[PBEsol] Pd2Ag3 (P-3m1): cell volume V = 88.99 Å³, number of formula units Z = 1, volume per atom = 17.80 Å³
[PBEsol] In2GaN3 (P-3m1): cell volume V (6 atoms) = 68.75 Å³
[HSE06+D3] 3R-zirconium dichloride: cell volume V (hexagonal axes, 9 atoms) = 183.2 Å³, volume per atom = 20.35 Å³
[r2SCAN] NbWCN (Pmma): cell volume V = 84.19 Å³, number of atoms in the cell = 8, volume per atom = 10.52 Å³